When LaYTa2O8 (space group #5) is calculated with r2SCAN, the volume of the conventional unit cell is 313.3 Å³ and the number of formula units Z is 2.
When B2 NiMn is calculated with rMS-RPBEl, the cell volume V (Z = 1) is 24.98 Å³ and the volume per atom is 12.49 Å³.
When AlGa (space group #62) is calculated with PBEsol, the cell volume is 141.6 Å³, the number of formula units Z is 4 and the volume per atom is 17.70 Å³.
We ran r2SCAN on Cu3ZrO5 (space group #2) and found that its conventional cell volume (18 atoms) is 203.2 Å³.
When inverse Heusler Fe2CoGa is calculated with AM05, the conventional cell volume is 178.6 Å³, the number of formula units Z is 4 and the volume per atom is 11.16 Å³.
When 2H-Ag is calculated with SevenNet-0 (machine-learned potential), the volume of the unit cell (2 atoms) is 36.18 Å³ and the volume per atom is 18.09 Å³.
When Fe2Co3Ge (space group #164) is calculated with r2SCAN, the unit-cell volume (Z = 1) is 69.48 Å³.
When CdMnTe2 (space group #8) is calculated with SevenNet-0+D3(BJ) (machine-learned potential), the cell volume V is 259.1 Å³ and the number of atoms in the cell is 8.